With DFT-PBE, we obtain for CaBe2Ge2-type PrNi$_{2}$As$_{2}$ a unit cell volume of 169.6 Å³ and a number of atoms in the cell of 10.
With r²SCAN+D3(BJ), we obtain for Hf$_{3}$PtS$_{2}$Se$_{6}$ [P2/m] a unit cell volume of 283.2 Å³, a number of atoms in the cell of 12 and a volume per atom of 23.60 Å³.
Calculations on TaNb6Pd [I4/mmm] with r²SCAN+rVV10 yield a cell volume V of 279.7 Å³, a number of formula units Z of 2 and a volume per atom of 17.48 Å³.
With PET-MAD-S 1.6 (machine-learned potential), we obtain for TaV$_{5}$ [P$\bar{3}$m1] a volume of the unit cell (Z = 1) of 86.06 Å³.